Compound & Symmetry & System & Method & Remark & Magnetic moment [μB/atom] \\
\hline
NaMgAlIrO6 & C2 & - & r2SCAN+rVV10 & - & 0.00 \\
LuTiO3 perovskite & - & - & r2SCAN+U & - & 0.20 \\
Ba8AgAu2P & P2/m, #10 & - & DFT-r2SCAN & - & 0.05 \\
LiNb2OTe4Cl10 & P1 & - & r2SCAN+rVV10 & - & 0.00 \\
AlTa3S6 & P6_322, #182 & - & DFT-HSE06 & - & 0.00 \\
MgCrRh2 & Fm-3m, #225 & - & DFT-r2SCAN & - & 0.00 \\
Fe4Pt4Ni & I4/mmm, #139 & (110) slab, d_slab = 11.4 Å & DFT (LDA) & - & 1.53 \\
Ba3Nb2MoO9 & P-3m1, #164 & - & r2SCAN+U & - & 0.13 \\
VFe4 & P4_2/m, #84 & - & DFT-r2SCAN & - & 1.52 \\
BaPrAuS3 & Cmcm, #63 & - & r2SCAN+rVV10 & 4f moments left out & 0.00 \\
Tl4U3PuSe8 & R-3m & - & r2SCAN+rVV10 & - & 0.88 \\
La2MnIrN4 & Cmmm, #65 & - & DFT-r2SCAN & - & 0.00 \\
Pb2MnO4 & P-42_1c, #114 & - & revPBE+D3 & in its own antiferromagnetic order & 0.00 \\
Fe4O5F3 & P-1, #2 & - & r2SCAN+U & - & 0.33 \\
KTl2VCl6 & R-3, #148 & - & r2SCAN+U+rVV10 & - & 0.20 \\
YCoC & P42/mmc & - & DFT-r2SCAN & - & 0.00 \\